Computed values

* SrScMgPt₂ (I4̄m2, #119): r²SCAN plasma frequency ω_p 3.77 eV, RMS Fermi velocity 5.57 ×10⁵ m/s, ρ_0 × λ 20.5 ×10⁻¹⁶ Ω m², ħω_p,min 3.31 eV, largest principal plasma frequency 4.56 eV, product of bulk resistivity and mean free path (ρ_0λ) along the optimal axis 14.7 ×10⁻¹⁶ Ω m²
* Cu₁₅Ga₄Si (P4/mmm, #123): r²SCAN plasma frequency ω_p 7.54 eV, RMS Fermi velocity 9.81 ×10⁵ m/s, ρ_0 × λ 8.85 ×10⁻¹⁶ Ω m², ħω_p,min 7.11 eV, largest principal plasma frequency 7.75 eV, product of bulk resistivity and mean free path (ρ_0λ) along the optimal axis 8.30 ×10⁻¹⁶ Ω m²
* La₃AsTe₂ (C2/m, #12): r2SCAN+rVV10 plasma frequency ω_p 3.41 eV, RMS Fermi velocity 5.50 ×10⁵ m/s, ρ_0 × λ 24.2 ×10⁻¹⁶ Ω m², ħω_p,min 3.06 eV, largest principal plasma frequency 3.58 eV, product of bulk resistivity and mean free path (ρ_0λ) along the optimal axis 21.9 ×10⁻¹⁶ Ω m²
* LaHgSi (Cmcm, #63): r²SCAN plasma frequency ω_p 4.24 eV, RMS Fermi velocity 6.40 ×10⁵ m/s, ρ_0 × λ 18.6 ×10⁻¹⁶ Ω m², ħω_p,min 3.29 eV, largest principal plasma frequency 5.30 eV, product of bulk resistivity and mean free path (ρ_0λ) along the optimal axis 11.8 ×10⁻¹⁶ Ω m²
* CuNiCoO₄ (C2/m, #12): r2SCAN+U plasma frequency ω_p 1.70 eV, RMS Fermi velocity 2.38 ×10⁵ m/s, ρ_0 × λ 41.6 ×10⁻¹⁶ Ω m², ħω_p,min 1.30 eV, largest principal plasma frequency 1.90 eV, product of bulk resistivity and mean free path (ρ_0λ) along the optimal axis 34.1 ×10⁻¹⁶ Ω m²
* Cs5Cd2Tl11 (Amm2): r²SCAN plasma frequency ω_p 2.09 eV, RMS Fermi velocity 5.28 ×10⁵ m/s, ρ_0 × λ 69.9 ×10⁻¹⁶ Ω m², ħω_p,min 0.51 eV, largest principal plasma frequency 3.50 eV, product of bulk resistivity and mean free path (ρ_0λ) along the optimal axis 26.5 ×10⁻¹⁶ Ω m²
* Hf₂NiIr (P2₁/m, #11): r²SCAN plasma frequency ω_p 3.76 eV, RMS Fermi velocity 3.89 ×10⁵ m/s, ρ_0 × λ 14.4 ×10⁻¹⁶ Ω m², ħω_p,min 3.21 eV, largest principal plasma frequency 4.13 eV, product of bulk resistivity and mean free path (ρ_0λ) along the optimal axis 12.0 ×10⁻¹⁶ Ω m²
* La₃Cu₂Au (P3̄m1, #164): r²SCAN plasma frequency ω_p 4.91 eV, RMS Fermi velocity 5.71 ×10⁵ m/s, ρ_0 × λ 11.9 ×10⁻¹⁶ Ω m², ħω_p,min 4.87 eV, largest principal plasma frequency 4.99 eV, product of bulk resistivity and mean free path (ρ_0λ) along the optimal axis 11.7 ×10⁻¹⁶ Ω m²
* La₅Ni₂Au (I4/mcm, #140): r²SCAN plasma frequency ω_p 2.37 eV, RMS Fermi velocity 2.58 ×10⁵ m/s, ρ_0 × λ 25.5 ×10⁻¹⁶ Ω m², ħω_p,min 2.33 eV, largest principal plasma frequency 2.44 eV, product of bulk resistivity and mean free path (ρ_0λ) along the optimal axis 25.4 ×10⁻¹⁶ Ω m²
* Y3Mn3S8 (R-3m): r²SCAN plasma frequency ω_p 1.12 eV, RMS Fermi velocity 2.43 ×10⁵ m/s, ρ_0 × λ 102 ×10⁻¹⁶ Ω m², ħω_p,min 0.85 eV, largest principal plasma frequency 1.23 eV, product of bulk resistivity and mean free path (ρ_0λ) along the optimal axis 87.6 ×10⁻¹⁶ Ω m²
* Y₃CuZn₂ (Cmmm, #65): r²SCAN plasma frequency ω_p 3.97 eV, RMS Fermi velocity 4.07 ×10⁵ m/s, ρ_0 × λ 13.5 ×10⁻¹⁶ Ω m², ħω_p,min 3.75 eV, largest principal plasma frequency 4.16 eV, product of bulk resistivity and mean free path (ρ_0λ) along the optimal axis 12.5 ×10⁻¹⁶ Ω m²
* Sc₃Cu₈Zn (R3m, #160): r²SCAN plasma frequency ω_p 3.53 eV, RMS Fermi velocity 3.32 ×10⁵ m/s, ρ_0 × λ 14.4 ×10⁻¹⁶ Ω m², ħω_p,min 3.39 eV, largest principal plasma frequency 3.78 eV, product of bulk resistivity and mean free path (ρ_0λ) along the optimal axis 14.4 ×10⁻¹⁶ Ω m²